Within isotropic Eliashberg theory in PBEsol, YAg2In (Fm-3m) is found to have a superconducting temperature by isotropic Eliashberg theory of 0.1 K.
Within isotropic Eliashberg theory in PBEsol, BiSbTh (I4/mmm) is found to have a superconducting temperature by isotropic Eliashberg theory of 0.0 K.
LaPPd (P63/mmc) was studied in isotropic Eliashberg theory in PBEsol, where its superconducting temperature by isotropic Eliashberg theory equals 0.0 K.
C3Nb4S (P3m1) was studied in isotropic Eliashberg theory in PBEsol, where its superconducting temperature by isotropic Eliashberg theory equals 5.7 K.
Within isotropic Eliashberg theory in PBEsol, Pb3Sb2 (R-3m) is found to have a superconducting temperature by isotropic Eliashberg theory of 1.1 K.
Within isotropic Eliashberg theory in PBEsol, CaSn3 (Pm-3m) is found to have a superconducting temperature by isotropic Eliashberg theory of 0.1 K.